BiZnO3 (space group R3), O vacancy, site 9b at 0.01 0.31 0.88; r2SCAN with HSE06 band edges (remark: further charges may be stable); transition level above valence band (+2/0) 0.76 eV; transition level below conduction band (+2/0) 0.71 eV; transition level above valence band (0/-2) 1.10 eV; transition level below conduction band (0/-2) 0.37 eV
AuCuIn$_{2}$O$_{4}$ (space group P$\bar{6}$m2), at 4 GPa; DFT-PBEsol; lowest optical phonon at the zone centre (negative if imaginary) 31.01 cm⁻¹
C$_{20}$H$_{16}$Cu$_{2}$N$_{4}$O$_{21}$V$_{8}$ (space group P$\bar{1}$); r2SCAN+rVV10 shifted to the HSE06 gap; theoretical onset above band gap 0.11 eV; onset of direct absorption at 10 per μm 2.14 eV; direct absorption at 589 nm 7.8 per μm; efficiency of an ideal solar cell 0.5 μm thick by direct absorption 19.1 %
ZrTaSi (space group P$\bar{6}$2m), on the lattice of ZrMoSi; HSE12s; density of states within about 0.2 eV of the Fermi level 0.870 states/eV per atom
delafossite AgRhO2 (space group R-3m); r2SCAN shifted to the HSE06 gap; theoretical onset above band gap 0.34 eV; onset of direct absorption at 10 per μm 2.55 eV; direct absorption at 589 nm 0.00 per μm; efficiency of an ideal solar cell 0.5 μm thick by direct absorption 11.2 %
InAl$_{4}$As$_{4}$Sb (space group I$\bar{4}$m2); DFT-HSE06; volume 25 Å³/atom
SrTi$_{2}$O$_{5}$ (space group Cmcm); DFT-r2SCAN; energy above hull 65 meV/atom; cohesive energy 6.51 eV/atom; density 4.48 g/cm³
Hf$_{6}$ON (space group R$\bar{3}$); DFT-r2SCAN; free path beyond which half of the heat is carried at 300 K by the Boltzmann equation in r2SCAN 41.3 nm; share of the heat-carrying phonons' scattering that is by four-phonon collisions at 300 K by the Boltzmann equation in r2SCAN 6.5 %
Zn₂AsBr (space group I4̄2d), on the lattice of Zn2PBr; DFT-r2SCAN; lowest optical phonon at the zone centre (negative if imaginary) 41.13 cm⁻¹; mean electronic relative permittivity 6.440; long-wavelength refractive index (mean over directions) 2.538
Li4Ba3As4 (space group Immm); DFT-r2SCAN; energy of formation -1.1 eV/atom
Pb2Sn2S3Se (space group R-3m), -1.5% uniaxial strain along [0001]; DFT-PBEsol; volume 25 Å³/atom
Mg$_{2}$Ta$_{2}$O$_{7}$ (space group P$\bar{1}$), valence-band holes; r2SCAN + SOC; Seebeck coefficient at 300 K (doping 1e+18 per cm³) 702 μV/K; Seebeck coefficient at 300 K (doping 1e+19 per cm³) 504 μV/K; Seebeck coefficient at 300 K (doping 1e+20 per cm³) 308 μV/K; Seebeck coefficient at 300 K (doping 1e+21 per cm³) 130 μV/K